Calculated properties

With PBEsol, we obtain for 9R-ZnS (R3m) a highest zone-centre vibration of the computed cell of 336.7 cm⁻¹.
Calculations on As2 Na3 Rb3 (R-3m) with r2SCAN yield a highest zone-centre vibration of the computed cell of 278.9 cm⁻¹.
With SevenNet-0 (machine-learned potential), we obtain for Ag3 Au5 V2 (Amm2) (remark: doubtful: it relaxed to a cell whose proportions differ from the given one's by over 8%) a highest zone-centre vibration of the computed cell of 168.1 cm⁻¹ and an energy of mixing from VAu4 and VAg4 in the I4/mmm structure of -17.70 meV/atom.
Calculations on Br2 Cs3 F1 H1 Rb1 (Pm) with r2SCAN yield a highest zone-centre vibration of the computed cell of 566.5 cm⁻¹ and an energy of mixing from Rb4HFBr2 and Cs4HFBr2 in the P2/m structure of 6.479 meV/atom.
With MACE-MPA-0 (machine-learned potential), we obtain for Bi1 O7 Sb1 Te2 (C2/m) a highest zone-centre vibration of the computed cell of 673.2 cm⁻¹ and an energy relative to the C2 order of 2.569 meV/atom.
Calculations on Mn1 Ru1 (Pmma) with PET-OMat-S (machine-learned potential) yield a highest zone-centre vibration of the computed cell of 260.8 cm⁻¹.
With r2SCAN+D3(BJ), we obtain for Br2 Cl4 In1 Tl1 (P1) a highest zone-centre vibration of the computed cell of 262.2 cm⁻¹ and an energy of mixing from TlCl2Br and InCl2Br in the Cm structure of 0.235 meV/atom.
With PET-OMat-S (machine-learned potential), we obtain for Ge1 Ti2 (Fmmm) a highest zone-centre vibration of the computed cell of 334.2 cm⁻¹.
With r2SCAN, we obtain for As2 Ba3 N8 O6 P4 (P-1) a highest zone-centre vibration of the computed cell of 1181 cm⁻¹ and an energy of mixing from Ba3P6N8O6 and Ba3As6N8O6 in the P-3 structure of -1.046 meV/atom.
With HSE06, we obtain for Mg1 Mn2 O3 (Immm) (using the MgCu2O3 cell parameters) a highest zone-centre vibration of the computed cell of 650.3 cm⁻¹ and a largest spin moment on one atom of 4.271 μB.
Calculations on Ir1 Ni1 W2 (Pmmm) with MACE-MPA-0 (machine-learned potential) yield a highest zone-centre vibration of the computed cell of 182.2 cm⁻¹.
Calculations on Ga1 H1 O2 (Cmc21) with rVV10 yield a highest zone-centre vibration of the computed cell of 3075 cm⁻¹.
With PBEsol, we obtain for Ag2 Be1 Se1 Sn1 Te3 (P1) a highest zone-centre vibration of the computed cell of 467.9 cm⁻¹ and an energy of mixing from BeAg2SnSe4 and BeAg2SnTe4 in the I-4 structure of 6.284 meV/atom.
With HSE06, we obtain for Br4 Fe1 Na2 (Cmmm) a highest zone-centre vibration of the computed cell of 206.6 cm⁻¹ and a largest spin moment on one atom of 3.712 μB.
Calculations on Br3 Y1 (C2/m) with MACE-MPA-0+D3(BJ) (machine-learned potential) yield a highest zone-centre vibration of the computed cell of 217.5 cm⁻¹.
With HSE06, we obtain for Ba1 K2 O8 W2 (R-3m) a highest zone-centre vibration of the computed cell of 972.2 cm⁻¹.